First-principles data

Crystal, Space group, Method, Result
BiErO₁₂V₂W₂, P2₁, r²SCAN+U, volume of the conventional unit cell (Z = 2) 425.9 Å³
rutile zinc difluoride, -, DFT (r2SCAN), conventional cell volume (Z = 2) 69.54 Å³
beta-CoCsO₂, -, r²SCAN+U, unit cell volume (32 atoms) 618.9 Å³
LiO₄SiTi, Cmcm, hybrid DFT (HSE06), volume of the unit cell (28 atoms) 279.4 Å³